Computed values

| compound | symmetry | theory | remark | result |
|---|---|---|---|---|
| RbCrTe2O8 | P-3 | vdW-DF2 | doubtful: it relaxed to a cell whose proportions differ from the given one's by over 8% | volume of the unit cell 211.2 Å³; number of atoms in the cell 12 |
| VAlCaO5 | C2/c | r2SCAN+rVV10 | - | unit cell volume 365.8 Å³; number of formula units Z 4; volume per atom 11.43 Å³ |
| AuCuSb | F-43m | PET-OMat-S (machine-learned potential) | - | unit cell volume 252.7 Å³; number of formula units Z 4 |
| TaHfSi | Ima2 | PBEsol | - | unit cell volume 202.2 Å³; number of formula units Z 4; volume per atom 16.85 Å³ |
| CS2 | Cmce | r2SCAN+D4 | - | cell volume V 313.1 Å³; number of atoms in the cell 12 |
| IrHo | Pm-3m | PET-OMat (a learned potential that was trained on PBE), at its own relaxed structure and not DFT's | - | unit cell volume (Z = 1) 39.64 Å³ |
| YTl3Cl6 | C2 | r2SCAN+rVV10 | - | unit cell volume (Z = 2) 694.6 Å³; volume per atom 34.73 Å³ |
| Pd2Al | P63/mmc | PBEsol | - | unit-cell volume 85.60 Å³; number of formula units Z 2 |
| Si2O7B2 | C2 | r2SCAN | - | volume of the unit cell (22 atoms) 277.4 Å³ |
| Cu2AgRb3F9 | P-1 | r2SCAN+U | - | conventional cell volume 220.2 Å³; number of formula units Z 1 |
| AgLiLa4Mg6 | Fmm2 | PBEsol | - | unit cell volume 1257 Å³; number of formula units Z 4 |
| AgCu2Ir | P-3 | r2SCAN | - | unit cell volume 679.2 Å³; number of formula units Z 12 |
| Zr2Te3 | P-31c | r2SCAN | - | unit cell volume 578.0 Å³; number of formula units Z 4 |
| ZrGaAuO4 | P31m | r2SCAN | - | cell volume V (Z = 9) 791.3 Å³; volume per atom 12.56 Å³ |
| Ag | Fm-3m | PBEsol | - | volume of the unit cell (4 atoms) 66.56 Å³; volume per atom 16.64 Å³ |
| Ga9Co3Sm2 | Cmcm | PBE | - | unit cell volume (Z = 4) 909.4 Å³ |
| Pb2Ni | Pnnm | PBE | - | unit cell volume (Z = 2) 146.4 Å³; volume per atom 24.40 Å³ |
| Pd2GdSiGe | Cmcm | PBEsol | - | conventional cell volume 347.5 Å³; number of atoms in the cell 20 |
| Zn2K3Cl2F5 | I4/mmm | r2SCAN | - | unit cell volume 401.8 Å³; number of formula units Z 2 |
| Bi2Lu6O | Fm-3m | r2SCAN | - | unit cell volume 854.6 Å³; number of formula units Z 4; volume per atom 23.74 Å³ |
| Hg2PbTe3 | P-3m1 | SevenNet-l3i5 (machine-learned potential) | - | volume of the conventional unit cell 186.8 Å³; number of formula units Z 1 |
| CuLa2N3 | Immm | PBEsol | - | cell volume 175.2 Å³; number of atoms in the cell 12 |
| ZnCd3SeS2Te | Cm | r2SCAN+D3(BJ)-ATM | - | unit cell volume 425.5 Å³; number of formula units Z 2 |
| CuNaSe2 | P21/c | r2SCAN+rVV10 | - | cell volume V (16 atoms) 334.9 Å³ |
| ZnMgO2 | P3m1 | rigid-ion Morse (force field) | - | volume of the conventional unit cell 47.37 Å³; number of formula units Z 1 |
| Al2PAs | R3m | PBEsol | - | cell volume (hexagonal axes) 259.9 Å³; number of formula units Z 3 |
| Al6GaInN8 | Pm | PBEsol | - | unit cell volume 178.4 Å³; number of formula units Z 1 |
| Sn2ZrHfO8 | Immm | r2SCAN | - | unit cell volume 298.4 Å³; number of formula units Z 2 |
| Ga3ScO3 | P21/m | r2SCAN | - | unit-cell volume (Z = 2) 189.8 Å³; volume per atom 13.56 Å³ |
| Ca2MgIn6 | P-3m1 | r2SCAN | - | cell volume 237.8 Å³; number of atoms in the cell 9; volume per atom 26.42 Å³ |
| Sc3NSe3 | Pnma | HSE06 | - | unit cell volume (Z = 4) 555.8 Å³ |
| TaZrBa2O6 | P4/mmm | r2SCAN | - | unit-cell volume (Z = 1) 142.9 Å³ |